When La2SiB7 (Pmc2_1) is calculated with r²SCAN, the cell volume V (20 atoms) is 244.0 Å³.
When TiFeTe (F-43m) is calculated with HSE, the cell volume V is 194.2 Å³ and the number of atoms in the cell is 12.
We ran GGA-PBEsol on GeZrO4 (Pc) and found that its cell volume V (12 atoms) is 126.5 Å³.
When BaCu2Si (R-3m) is calculated with GGA-PBEsol, the cell volume V (hexagonal axes, 12 atoms) is 247.1 Å³.